YMoB4 (space group Pbam), holes by HSE06+SOC => highest power factor over relaxation time (300 K) 18 ×10¹⁰ W/(m K² s), highest power factor over relaxation time (600 K) 30 ×10¹⁰ W/(m K² s), highest power factor over relaxation time (900 K) 42 ×10¹⁰ W/(m K² s)
MgCu4Sn (space group F-43m), +2% biaxial strain in the (001) plane, other dimensions held by r2SCAN => lowest optical phonon at the zone centre (negative if imaginary) 73.74 cm⁻¹
C₃H₉ClSi (space group P2₁/m, no. 11), at 8 GPa by HSE06+BSE => binding energy of the lowest direct exciton 1.137 eV, refractive index at 589 nm with excitons 1.845
WSi (space group P4/nmm, no. 129), +2% uniaxial strain along [100], other dimensions held by PBEsol => lowest optical phonon at the zone centre (negative if imaginary) 165.1 cm⁻¹
Ga₂V₈C₃N₃ (space group P3̄m1, no. 164) by PBEsol+DMFT => largest lasting moment of a d shell in the paramagnet 0.395 μB, largest instantaneous moment of a d shell 1.832 μB
rhombohedral CdCl₂(0001) covered by hexagonal BN(0001) by r2SCAN+rVV10 with HSE06 band edges => valence offset (film less substrate) 2.05 eV, conduction offset (film less substrate) 2.71 eV
NbTlOBr₄ (space group C2, no. 5), +1.6% biaxial strain in the (010) plane by rev-vdW-DF2 (remark: doubtful: the k-points may have missed a band edge, or a crossing of bands) => mean electron mass 0.83 electron masses
Rb₅SbO₅ (space group C2, no. 5) by r2SCAN shifted to the HSE06 gap => onset of direct absorption at 1 per μm 3.32 eV, calculated onset above band gap 0.57 eV, onset of direct absorption at 10 per μm 4.39 eV, direct absorption at 589 nm 0.00 per μm, efficiency of an ideal solar cell 0.5 μm thick by direct absorption 2.0 %
In₂Hf (space group I4₁/amd, no. 141), (001) surface, 20.1 Å film by r2SCAN+SOC (remark: doubtful: it includes the strain energy of another functional's geometry) => surface energy 1.20 J/m²
AlSiCN (space group P3m1) by r2SCAN => largest longitudinal e 1.01 C/m², largest longitudinal d 2.6 pC/N, largest shear d 3.5 pC/N, size of hydrostatic d 0.5 pC/N, largest longitudinal g 27.2 mV m/N, largest thickness coupling k2 2.4 %
CdZnSe2 (space group P-4m2) by r2SCAN+rVV10 => rms displacement at 298 K (Cd, c) 0.131 Å, rms displacement at 298 K (Cd, perpendicular to c) 0.137 Å, rms displacement at 298 K (Zn, c) 0.128 Å, rms displacement at 298 K (Zn, perpendicular to c) 0.126 Å, rms displacement at 298 K (Se, c) 0.114 Å, rms displacement at 298 K (Se, perpendicular to c) 0.114 Å
GaLa₆Si₂ (space group Immm, no. 71) by r2SCAN => elastic constant (C44) 27.5 GPa, elastic constant (C55) 22.8 GPa, elastic constant (C66) 18.8 GPa
NiTa₂ (space group Fmmm, no. 69) by HSEsol => lowest optical phonon at the zone centre (negative if imaginary) 90.60 cm⁻¹
rubidium carbonate (Rb₂CO₃) (space group P2₁/c, no. 14) by r2SCAN => rms displacement at 298 K (Rb, a) 0.135 Å, rms displacement at 298 K (Rb, b) 0.143 Å, rms displacement at 298 K (Rb, c) 0.166 Å, rms displacement at 298 K (C, a) 0.111 Å, rms displacement at 298 K (C, b) 0.120 Å, rms displacement at 298 K (C, c) 0.138 Å
rhombohedral CuGaO₂(011̄2) covered by cubic C(111) by r2SCAN+rVV10 => shortest distance across 1.42 Å
AgCuCa (space group P2₁/c, no. 14) by r2SCAN (remark: metallic, and in good metals electrons carry most of the heat) => bulk over shear modulus 3.07, longitudinal sound speed 3.87 km/s, transverse sound speed 1.84 km/s, mean sound speed 2.07 km/s, Debye temperature 225 K, minimum lattice thermal conductivity 0.56 W/(m K)
Mo₂Zn₃O₉ (space group P2₁/m, no. 11), substitutional hafnium impurity at the molybdenum site (Hf_Mo) (site 2 of 2), 1 in 4 by HSE06 (remark: doubtful: the moment doesn't fit the electron count, so bands are partly filled on this k-mesh) => calculated widest gap near the Fermi level 2.990 eV, calculated gap between filled and empty levels 0.000 eV, net spin moment of the cell 1 μB, largest spin moment on one atom 0.509 μB
Al₆Ag₂NiCo (space group Amm2, no. 38) by PBEsol => energy of formation -0.20 eV per atom
La₃Si₂O₈F (space group C2/c, no. 15), at 300 K by r2SCAN => lattice thermal conductivity 2.2 W/(m K), isotopically pure lattice thermal conductivity 2.2 W/(m K), lattice thermal conductivity in 100 nm grains 1.8 W/(m K), lattice thermal diffusivity 1.0 mm²/s, isochoric heat capacity 2.15 MJ/(m³ K), heat capacity weighted anharmonic linewidth percent of frequency 2.8
MgBr2·6H2O (space group C2/m) by r2SCAN+rVV10 => electron mass (at 8° from the normal to the bc plane) 0.41 m_e, electron mass (across that direction) 0.43 m_e
Ga₂Rh₇Ca₃ (space group R3̄m, no. 166) by r2SCAN => mean Bader charge (Ca) 1.37 e, mean Bader charge (Rh) -0.70 e, mean Bader charge (Ga) 0.41 e
C₂₂H₂₈Cd₃N₂O₁₄P₂ (space group P1̄, no. 2) by r2SCAN+rVV10 => elastic constant (C45) 3.5 GPa, elastic constant (C46) -5.9 GPa, elastic constant (C56) -9.4 GPa
RhCs₄O₄ (space group C2/m, no. 12) by mBEEF (remark: doubtful) => hole mass (harmonic mean over directions) 3.005 m_e
Al₂ZnNi (space group Pnma, no. 62) by r2SCAN => mass that the first step takes up as Al 15.2 %
ZnPdPtTi (space group I4̄m2, no. 119), on the lattice of ScPtPdZn by HSE06 => calculated band gap 0.00 eV
disilicon tritelluride (Si₂Te₃) (space group P3̄1m, no. 162) by r2SCAN+rVV10 => mean interband ε2 from 800 to 2500 nm 4.6
cubic BaSnO₃(100) covered by rhombohedral NaYS₂(101̄4) by r2SCAN+rVV10 with HSE06 band edges => valence offset (film less substrate) 1.64 eV, conduction offset (film less substrate) 2.24 eV
Nb₂O₁₃Se₄ (space group Pc, no. 7), substitutional nitrogen impurity at the oxygen site (N_O), site 2a at 0.18 0.01 0.05 by r2SCAN with HSE06 band edges => unpaired electrons (charge +3) 0.00, unpaired electrons (charge +2) 1, unpaired electrons (charge +1) 0.00, unpaired electrons (charge -1) 0.00
tetragonal NbAs(001) covered by hexagonal SrAg₅(0001) by r2SCAN+rVV10 => shortest distance across 2.70 Å
C₁₂H₁₂CoN₈O₂ (space group P2₁/c, no. 14) by r2SCAN+rVV10 shifted to the HSE06 gap => refractive index at long wavelengths 1.82, electronic permittivity 3.30, refractive index at 589 nm 1.86, birefringence at long wavelengths 0.425, birefringence at 589 nm 0.462, Abbe number 26
BeCN₂ (space group Pna2₁, no. 33), (210) surface by r2SCAN (remark: may be polar) => surface energy 1.87 J/m²
OsBa₃N₃ (space group P6₃/m, no. 176) by r2SCAN => volume 23.2 Å³ per atom